Simulation summary

At the r2SCAN meta-GGA level, the orthorhombic OSc4(001) surface (#64) (terminated by a half layer of O, with Sc beneath) shows a directionally averaged tensile surface stress of 0.3 N/m.
According to r2SCAN meta-GGA, Hf2N2Se (P-3m1) has a computed direct band gap of 2.20 eV and a computed E_g^SOC of 0.86 eV.